Computed values

## Mo1 N3 Pu1 (P2_1/m, monoclinic)
r²SCAN results
net magnetization: 0.00 μ_B/atom

## MgTe (magnesium telluride) (P6_422, hexagonal)
a learned potential, harmonic, on a structure that the potential relaxed and DFT didn't results
frequency of the softest zone-centre optic mode with a machine-learning interatomic potential (negative when imaginary): 22 cm-1
ω_max(Γ) (MLIP, no LO-TO splitting): 308 cm-1
MLIP-predicted frequency of the softest cell-doubling mode (negative for an unstable mode): 17 cm-1
frequency of the most unstable phonon mode with a machine-learned interatomic potential (negative, or 0 if all modes are stable): 0 cm-1
highest phonon wavenumber calculated with a machine-learning force field: 312 cm-1
⟨ωph⟩ (ML potential): 152 cm-1

## Bi2 Hf31 O88 Ti11 (P1, triclinic)
r²SCAN results
formation enthalpy: -3.52 eV atom⁻¹

## Ba1 La2 Mn1 Se5 (I4/mcm, tetragonal)
r²SCAN+rVV10 results
mean atomic spin moment of manganese including its induced spin density: 5 μ_B

## Ag2 Mg1 Sr1 (Pnma, orthorhombic)
r²SCAN results
remark: the crystal is unstable
energy released on reaction with solid magnesium: 0.18 eV per Mg atom

## YMgNi4 (F-43m)
r²SCAN results
average on-site harmonic force constant for yttrium: 146 N/m
average on-site harmonic force constant for magnesium: 84 N/m
average on-site harmonic force constant for nickel: 126 N/m

## Ti2MoAlN2 (Imm2)
PBEsol results
lowest zone-centre optic mode frequency (negative when imaginary): 145.3 cm-1

## Sb1 Te1 Y2 (R-3m, rhombohedral)
r²SCAN results
D_calc: 5.97 g/cm3
ΔE vs. competing phases: -4 meV/atom
cohesive energy (E_coh): 4.78 eV atom⁻¹
total DOS at the Fermi energy: 0.40 per eV per atom

## Cu19Ge16 (P1)
r²SCAN results
average Bader volume of Cu: 12.4 Å3
average Bader volume of Ge: 17.7 Å3

## Cu2BeSiSe4 (I-42m), P on Si's site, in the growth that favours it most
r²SCAN with HSE06 band edges results
defect formation energy with EF halfway between the VBM and CBM: 2.10 eV

## LaIr6Ge4 (P-6m2)
r²SCAN results
shear modulus μ: 96.7 GPa
modulus of elasticity in tension: 254 GPa
Poisson's ratio ν: 0.31
D_calc: 14.9 g/cm3
bulk modulus (K): 226 GPa
AU: 0.01

## As4 Mo1 P4 Ta3 (Cm, monoclinic), point defect Vac(As)^{×} (site 2 of 4), 36-atom supercell, referenced to the pure elements
HSE06 results
remark: doubtful: it includes the strain energy of another functional's geometry
E_f: 1.55 eV

## CdGeN2 (I-42d), Er on Cd's site, in equilibrium with the phases into which the crystal would decompose
r²SCAN with HSE06 band edges results
charge-state +1 formation energy (EF at the VB maximum): -1.62 eV
charge-state 0 formation energy (EF at the VB maximum): 0.38 eV

## SrBr2·2H2O (C2/m)
r²SCAN+rVV10 results
effective mass of holes at 12° to the a-axis: 0.52 m0
mh at 12° to the (001) plane normal: 4.0 m0

## F5 Fe3 O1 (P1, triclinic)
r²SCAN+U results
net magnetization: 0.00 μ_B/atom

## K2Co(SeO4)2·2H2O (P-1)
r²SCAN+U results
remark: without LO-TO splitting
top zone-centre optical mode: 3566 cm-1

## Hf4CuGe4 (C2/m)
r²SCAN results
density of states at the Fermi energy: 0.36 per eV per atom

## H9 Rb2 Tc1 (P-62m, hexagonal)
r²SCAN results
shear modulus μ: 7.2 GPa
modulus of elasticity in tension: 18.9 GPa
Poisson's ratio ν: 0.31
D_calc: 2.81 g/cm3
bulk modulus (K): 16.9 GPa
AU: 0.05

## Im-3m Mo(110) on top of Im-3m W(110)
r²SCAN+rVV10 results
ideal work of separation (W_sep): 7.22 J m⁻²
d_min (film–substrate): 2.72 Å
contact potential: -0.316 eV

## Pd3 Pt4 Sn1 (Pmma, orthorhombic)
r²SCAN results
V/N: 15.6 Å³/atom

## F1 Te1 Y1 (P4/nmm, tetragonal)
r²SCAN+rVV10 results
largest phonon frequency in the Brillouin zone: 393 cm-1
highest zone-center longitudinal optical phonon frequency: 393 cm-1
⟨ωph⟩: 162 cm-1
Debye characteristic temperature from the first moment of the phonon spectrum: 311 K
widest phononic band gap: 0 cm-1
zero-point energy: 30.2 meV/atom

## Rb2 Sn1 Te4 Zn1 (I-42m, tetragonal)
r²SCAN+rVV10 results
distance to the convex hull: 0.0 meV/atom
cohesive energy (E_coh): 2.88 eV atom⁻¹
D_calc: 5.19 g/cm3
ΔHf (incl. SOC): -0.776 eV atom⁻¹

## Ge1 Pd4 Y1 (Pmma, orthorhombic)
r²SCAN results
reflectivity at 450 nm: 57 %
reflectivity at 550 nm: 56 %
reflectivity at 633 nm: 59 %
reflectivity at 650 nm: 59 %

## Ca1 H6 Pt1 (R-3m, rhombohedral)
HSE06 results
calculated smallest direct gap: 4.45 eV
calculated Eg^SOC: 2.94 eV
calculated spin-orbit-corrected direct band-gap energy: 4.35 eV